DFT results

With r2SCAN+rVV10, we obtain for a-HfTiO4 (remark: a learned potential made the glass) a dielectric constant (electronic part) of 5.02 and a static relative permittivity of 24.2.
Calculations on amorphous Sn53In35Zn12 oxide with r2SCAN+rVV10 (remark: a learned potential made the glass) yield a dielectric constant (electronic part) of 4.41 and a static relative permittivity of 15.3.
With r2SCAN+rVV10, we obtain for amorphous Si87Zr13 oxynitride with 57% N (remark: a learned potential made the glass) a dielectric constant (electronic part) of 3.69 and a static relative permittivity of 8.60.
Calculations on amorphous titanium niobium gallium zirconium oxide (Ti0.67Nb0.17Ga0.09Zr0.07O2.04) with r2SCAN+rVV10 (remark: a learned potential made the glass) yield a dielectric constant (electronic part) of 5.23 and a static relative permittivity of 29.0.
Calculations on amorphous hafnium gallium zirconium oxide (Hf0.67Ga0.27Zr0.06O1.865) with r2SCAN+rVV10 (remark: a learned potential made the glass) yield a dielectric constant (electronic part) of 4.18 and a static relative permittivity of 18.0.
With r2SCAN+rVV10, we obtain for a-Sc2O3 (remark: a learned potential made the glass) a dielectric constant (electronic part) of 4.31 and a static relative permittivity of 20.2.
With r2SCAN+rVV10, we obtain for amorphous Ti72Si28 oxide (remark: a learned potential made the glass) a dielectric constant (electronic part) of 4.25 and a static relative permittivity of 17.4.
With r2SCAN+rVV10, we obtain for amorphous lanthanum zirconium oxide (La0.66Zr0.34O1.67) (remark: a learned potential made the glass) a dielectric constant (electronic part) of 4.40 and a static relative permittivity of 25.8.
Calculations on amorphous tin indium zinc tungsten oxide (Sn0.44In0.29Zn0.17W0.1O1.785) with r2SCAN+rVV10 (remark: a learned potential made the glass) yield a dielectric constant (electronic part) of 4.29 and a static relative permittivity of 16.5.
Calculations on amorphous aluminum titanium zirconium oxide (Al0.59Ti0.29Zr0.12O1.705) with r2SCAN+rVV10 (remark: a learned potential made the glass) yield a dielectric constant (electronic part) of 3.87 and a static relative permittivity of 15.7.
With r2SCAN+rVV10, we obtain for amorphous Ge39S61 (remark: a learned potential made the glass) a dielectric constant (electronic part) of 5.85 and a static relative permittivity of 9.68.
Calculations on amorphous zinc tungsten gallium oxide (Zn0.77W0.14Ga0.09O1.325) with r2SCAN+rVV10 (remark: a learned potential made the glass) yield a dielectric constant (electronic part) of 4.08 and a static relative permittivity of 14.6.